Calculated properties

Calculations on 94.7SiO2–5.3La2O3 glass (mol%) with r²SCAN+rVV10 (remark: a learned potential made the glass; the cells have voids) yield an amorphous limit of thermal conductivity (Cahill–Pohl) at room temperature of 0.95 W m-1 K-1, a high-temperature k_min from the Cahill model of 1.1 W m-1 K-1, a compressional wave velocity of 5.19 km s⁻¹ and a transverse acoustic velocity of 3.16 km s⁻¹.
With r²SCAN+rVV10, we obtain for La4SiAs2 (I-42d) a La 5d PDOS at EF (states/eV/La atom) of 1.44, a La 4f PDOS at EF (states/eV/La atom) of 0.13, a Si 3p PDOS at EF (states/eV/Si atom) of 0.22, an As 4s PDOS at EF (states/eV/As atom) of 0.010 and an As 4p PDOS at EF (states/eV/As atom) of 0.14.
With r²SCAN with HSE06 band edges, we obtain for a silicon self-interstitial (Si_i) in α-silicon nitride (P31c) a number of singly occupied orbitals in the +3 charge state of 1, a number of singly occupied orbitals in the +2 charge state of 0.00, a number of singly occupied orbitals in the +1 charge state of 1, a number of singly occupied orbitals in the 0 charge state of 0.00, a number of singly occupied orbitals in the -1 charge state of 1 and a number of singly occupied orbitals in the -2 charge state of 0.00.
Calculations on Na2AgPuBr6 (P2_1/c) with r²SCAN+U yield a centroid of the occupied Br 4p PDOS (E_VBM = 0) of -2.34 eV.
Calculations on GaBiS (C2/m) (under biaxial strain of +1% in the (100) plane, other dimensions fixed) with rev-vdW-DF2 (remark: doubtful: the gap is so narrow that the bands may be crossed or inverted) yield a computed direct band gap of 0.105 eV.
Calculations on In3P2As (C222) with DFT (PBEsol) yield a bulk modulus B0 of 63 GPa.
With vdW-DF-cx, we obtain for BaNiSn3 (I4mm) (-1% biaxial strain in the (001) plane) a mean density of states in a window of roughly ±0.2 eV centred on EF of 0.347 states/eV per atom, a strain energy per atom of 1.898 meV atom⁻¹ and a mean in-plane normal stress in the tension-positive convention of -1.278 GPa.
Calculations on p-type carriers in Ba3Sr3As4P2 (P-62m) with r²SCAN + SOC (remark: The undoped crystal's own electrons and holes change the coefficient by 10 μV/K or more up to 10¹⁸ per cm³ at 600 K and up to 10¹⁹ at 900 K, and the second set's often at heavier doping and lower temperature too. Those values, of which some even have their sign reversed, hang on the gap, and on giving electrons and holes the same relaxation time. r2SCAN usually makes a gap too narrow. HSE06 gives these bands a gap of 0.87 eV) yield a maximum PF/τ at room temperature with a Seebeck coefficient of at least 100 μV/K in magnitude of 3.9 ×10¹⁰ W/(m K² s).
With MACE-MPA-0 (machine-learned potential), we obtain for ordered Mg0.4Hg0.6S0.8Te0.2 (R3m) a lowest Γ-point phonon frequency excluding acoustic modes (imaginary reported as negative) of 20.72 cm-1.
With r²SCAN+rVV10, we obtain for Ba2GeBiAs (P2_1/m) a Ge–As nearest-neighbor distance of 2.39 Å, a Ge–Bi nearest-neighbor distance of 2.88 Å and a Ba–As nearest-neighbor distance of 3.13 Å.
With r²SCAN+U, we obtain for Ba3In2PuO9 (P-3m1) an average net Bader charge per Ba atom of 1.60 e, an average net Bader charge per In atom of 1.97 e, an average net Bader charge per Pu atom of 2.63 e and an average net Bader charge per O atom of -1.26 e.
Calculations on Pnma Ru2Si(010) on F-43m TiNiSn(110) with r²SCAN+rVV10 yield a shortest film–substrate distance of 2.36 Å and a dipole-induced potential shift at the interface of 0.63 eV.
With DFT-LDA, we obtain for rock-salt gallium telluride (+1.5% equibiaxial strain in (001)) a lowest Γ-point phonon frequency excluding acoustic modes (imaginary reported as negative) of 66.24 cm-1.
Calculations on BaIr2GaP (I4mm) with r2SCAN meta-GGA yield a free-carrier plasma energy without interband screening of 2.96 eV, a minimum Drude plasma frequency over polarization directions of 2.56 eV, a lowest-energy plasmon of 12.79 eV, a total solar absorptance of an opaque surface of 53 %, a luminous transmittance of a 10 nm thick film of 35 % and a spectral width of the hyperbolic regime of 0.00 eV.
With r²SCAN + SOC, we obtain for electrons in Yb2CdSb2 (Cmc21) (remark: The undoped crystal's own electrons and holes change the coefficient by 10 μV/K or more up to 10²⁰ per cm³ at 300 K, up to 10²¹ at 600 K and up to 10²¹ at 900 K, and the second set's often at heavier doping and lower temperature too. Those values hang on the overlap, and on giving electrons and holes the same relaxation time. r2SCAN can close a real gap. HSE06 gives these bands no gap) a S (600 K, doping 1e+18 cm⁻³) of -74 μV/K, a S (600 K, doping 1e+19 cm⁻³) of -74 μV/K, a S (600 K, doping 1e+20 cm⁻³) of -73 μV/K and a S (600 K, doping 1e+21 cm⁻³) of -60 μV/K.
Calculations on ordered Hf0.5Zr0.5WSi (Fmm2) with r2SCAN meta-GGA yield a ρ of 11.87 g/cm³, a mean NN distance of 2.614 Å, a unit cell dimension a of 5.109 Å, a unit-cell edge length b of 8.973 Å, a c of 8.467 Å and a mean Zr–neighbor distance (15 nearest neighbors) of 3.029 Å.